Mg3Ta2NbPt6 in Cmmm, No. 65 by MS-PBEl => conventional cell volume 377.2 Å³, number of formula units Z 2, volume per atom 15.72 Å³
InAlSb2 in P3m1 by GGA-PBE => cell volume V 134.1 Å³, number of atoms in the cell 4
Hf3AlC in Cmcm, No. 63 by PET-MAD-S 1.6 (machine-learned potential) => volume of the conventional unit cell 344.7 Å³, number of atoms in the cell 20
FeAg2CuO4 in P2/m by GGA-PBEsol => cell volume V 91.71 Å³, number of atoms in the cell 8
Zn2CdF2Br4 in I4/mmm by GGA-PBEsol => volume of the conventional unit cell (18 atoms) 439.1 Å³
SrMg2Sb2 in C2/m by LDA => unit cell volume (Z = 2) 285.7 Å³
Ta4VMn5 in P4/mmm, No. 123 by r²SCAN => unit cell volume 141.1 Å³, number of formula units Z 1
ZrTiN in Pmmn by revTPSS => volume of the conventional unit cell (Z = 2) 85.68 Å³